First-principles data

TiAl5 (010) in C2/m, No. 12, slab thickness = 12.8 Å / HSE06 hybrid DFT / calculated bandgap energy 0.0 eV